Calculated properties

C11b MoGe₂, p-type conduction by r2SCAN+SOC (remark: The undoped crystal's own electrons and holes change the coefficient by 10 μV/K or more up to 10²⁰ per cm³ at 300 K, up to 10²¹ at 600 K and up to 10²¹ at 900 K, and the second set's often at heavier doping and lower temperature too. Those values, of which some even have their sign reversed, hang on the overlap, and on giving electrons and holes the same relaxation time. HSE06 gives these bands no gap) -> Seebeck coefficient α for a doping density of 1e+18/cm³ at 600 K -26 μV/K, Seebeck coefficient α for a doping density of 1e+19/cm³ at 600 K -26 μV/K, Seebeck coefficient α for a doping density of 1e+20/cm³ at 600 K -22 μV/K, Seebeck coefficient α for a doping density of 1e+21/cm³ at 600 K 17 μV/K
La₈Sb₃AsTe₄ [R3̄m] by r2SCAN+rVV10 -> real dielectric function ε1(633 nm) 8.5, imaginary part of the dielectric function at 633 nm 4.3
Ca₂MnHfO₆ [P2₁/c] by r2SCAN+U shifted to the HSE06 gap -> direct absorption onset at α = 1 μm⁻¹ 3.74 eV, calculated onset energy in excess of the band gap Eg 0.02 eV, direct absorption onset at α = 10 μm⁻¹ 3.86 eV, direct absorption coefficient at 589 nm 0.00 per μm, ideal solar cell efficiency for a 0.5 μm thick absorber with direct absorption only 0.4 %
Fm-3m NbN(100) on P4/nmm NdOCl(001) by r2SCAN+rVV10 (remark: this method failed a lab check: work of separation) -> work of separation 0.478 J m-2
ZrO₂ [C2/m] by r2SCAN -> E_f -3.66 eV per atom; vs experiment: ZrO2 (monoclinic, P21/c): formation enthalpy -1100.6 kJ/mol (298 K)
Zr8Co2Ru [C2/m] by r2SCAN (remark: metallic, and in good metals electrons carry most of the heat) -> Pugh's ratio B/G 3.15, speed of sound (longitudinal) 4.81 km s⁻¹, shear sound velocity 2.27 km s⁻¹, Debye-averaged speed of sound 2.55 km s⁻¹, Debye temperature 281 K, theoretical minimum κL 0.71 W/(m·K)
Mg2Zn5Se7 [R3m] by PBEsol -> softest optical mode frequency at q = 0 (negative if unstable) 24.53 cm-1, relative permittivity εr (electronic contribution, averaged over directions) 6.507, direction-averaged lattice contribution to the thermal conductivity at 300 K 9.622 W/(m·K), κ_lat ⊥ c at 300 K 10.80 W/(m·K), c-axis lattice thermal conductivity at 300 K 7.269 W/(m·K), mean phonon thermal conductivity κph at 300 K, excluding phonon-isotope scattering 10.04 W/(m·K)
AuSnIrS₃ [Cmcm] by r2SCAN -> mean Bader effective charge QB of Au -0.19 e, mean Bader effective charge QB of Sn 1.26 e, mean Bader effective charge QB of Ir 0.64 e, mean Bader effective charge QB of S -0.57 e
LaYPtAu [Amm2] by r2SCAN -> electric field gradient Vzz at La -4.02 ×10²¹ V/m², magnitude of the La quadrupole coupling constant 20.0 MHz, highest ν_NQR(La) 4.16 MHz, electric field gradient Vzz at Y 2.89 ×10²¹ V/m², asymmetry parameter of the electric field gradient at Y 0.17
CsCl-type CoFe, -3% biaxial (111) strain at constant perpendicular cell length by HSE06 -> total magnetic moment per atom 2.48 μ_B/atom; vs experiment: unstrained CoFe (CsCl type (B2), Pm-3m): saturation moment per atom 2.35 μB (atomically ordered)
BaSrTi₂O₆ [I4mm], O vacancy, Wyckoff position 4b at (0, 0.5, 0.01) by r2SCAN with HSE06 band edges (remark: further charges may be stable; By its imaginary polar vibration the perfect crystal would distort at 0 K, and these numbers are for the undistorted form) -> transition level ε(+2/+1) measured from the VBM 3.33 eV, transition level ε(+2/+1) measured down from the CBM 0.00 eV, transition level ε(+1/0) measured from the VBM 3.34 eV, transition level ε(+1/0) measured down from the CBM 0.00 eV
K₂BaYF₈ [I4̄m2] by r2SCAN -> ρλ figure of merit along the worst transport axis 207 ×10⁻¹⁶ Ω m², spin polarization of the current -100 %
CoPd [Cmcm], dilute Si solute by r2SCAN (remark: it replaces Co; with a chemical potential of 0.0 eV for the replaced atom) -> ΔH_sol (elemental solute reference) -1.14 eV
trigonal PtSe₂(0001)/cubic AlSb(110) interface by r2SCAN+rVV10 -> shortest distance across the interface 2.58 angstrom, interface dipole potential step ΔV 0.40 eV
TaPt [P4/nmm], biaxial ε∥ = +1.5%, (100) plane by HSE06 (remark: without LO-TO splitting) -> ω_max(Γ) 189 cm-1
double perovskite Sr₂GdNbO₆ by r2SCAN -> volume 14.3 Å^3/atom